Simulation summary

compound; symmetry; method; remark; result
monoclinic Zn₄Se₂STe; #6; PBEsol; -; "conventional cell volume 182.9 Å³; number of formula units Z 1"
cubic NaBaAlH₆; #216; r2SCAN; -; "volume of the conventional unit cell 491.8 Å³; number of atoms in the cell 36"
cubic Cs₃Sb; -; HSE06; -; "unit cell volume 792.5 Å³; number of formula units Z 4"
hexagonal Ru₂Cu; #187; r2SCAN; -; conventional cell volume (Z = 2) 78.91 Å³
hexagonal BaCuP; #187; r2SCAN; -; "unit cell volume 69.69 Å³; number of formula units Z 1"
rhombohedral ordered Ta₀.₅Nb₀.₅GeAs₃; #166; r2SCAN+rVV10; -; "unit cell volume (hexagonal axes) 660.6 Å³; number of atoms in the cell 30; volume per atom 22.02 Å³"
MoFeP; Pnma; PBEsol; -; "conventional cell volume 141.5 Å³; number of atoms in the cell 12"
cubic CdPt₇; #225; PBEsol; -; cell volume V (32 atoms) 490.8 Å³
monoclinic CaScO₂Cl; #12; r2SCAN; -; "unit cell volume 346.4 Å³; number of atoms in the cell 20"
tetragonal SrNiGe₃; #107; r2SCAN; -; "cell volume 189.9 Å³; number of atoms in the cell 10; volume per atom 18.99 Å³"
tetragonal ordered CdSn₀.₅Ge₀.₅P₂; #82; HSE06; -; volume of the conventional unit cell (16 atoms) 383.4 Å³
Hf3As4; I-43d; r2SCAN; -; "unit cell volume 533.2 Å³; number of formula units Z 4"
Ag2GeS3; P21/c; r2SCAN; -; "unit cell volume 533.5 Å³; number of atoms in the cell 24"
tetragonal Ba₂GaO₄; #139; r2SCAN; -; "unit cell volume 213.9 Å³; number of formula units Z 2; volume per atom 15.28 Å³"
triclinic Ca₂AlGaO₅; #1; PBEsol; -; "cell volume 209.9 Å³; number of atoms in the cell 18"
rock-salt YbS; -; PBE; -; "volume of the unit cell (Z = 4) 173.9 Å³; volume per atom 21.73 Å³"
monoclinic RuPSe; #14; r2SCAN+D3(BJ)-ATM; -; "cell volume V 195.1 Å³; number of formula units Z 4; volume per atom 16.26 Å³"
orthorhombic YSc₂Ga₂N₅; #44; LDA; -; "unit cell volume 219.5 Å³; number of formula units Z 2; volume per atom 10.98 Å³"
triclinic C₂H₇ClN₄O₄Se; #2; r2SCAN+D3(BJ); -; cell volume (Z = 2) 408.9 Å³
PdZrCl6; C2/m; r2SCAN+rVV10; -; "volume of the conventional unit cell 403.7 Å³; number of formula units Z 2"
YBiO4; P21/c; HSE06+D3; -; "cell volume V 310.6 Å³; number of atoms in the cell 24"
tetragonal Y₄Ti₄Ga₃Ge; #107; HSE03; doubtful; cell volume V (Z = 2) 520.5 Å³
PdIn4; C2/m; PET-OMat-S (machine-learned potential); -; unit-cell volume (10 atoms) 241.3 Å³
monoclinic CSi₃; #12; HSE06; -; "volume of the unit cell 238.6 Å³; number of formula units Z 4"
tetragonal Mg₄GaSn; #123; PBEsol; -; "cell volume V 143.3 Å³; number of formula units Z 1"
hexagonal Hf₂Zr₃NbN₆; #187; r2SCAN; -; volume of the unit cell (12 atoms) 139.9 Å³
hexagonal CaCd₂Sb₂; #194; r2SCAN+rVV10; -; "unit cell volume 290.2 Å³; number of formula units Z 2"
monoclinic Ge₄Si₉C; #8; r2SCAN; -; "conventional cell volume (Z = 2) 534.3 Å³; volume per atom 19.08 Å³"
hexagonal MoRh; #187; LAK; -; "unit-cell volume 30.49 Å³; number of formula units Z 1"
wurtzite ZnS; -; r2SCAN; -; "cell volume 78.36 Å³; number of formula units Z 2"
orthorhombic Gd₂O₂ClF; #38; r2SCAN; -; "cell volume (Z = 2) 190.9 Å³; volume per atom 15.91 Å³"
BeTe; F-43m; MS2; -; unit-cell volume (Z = 4) 177.8 Å³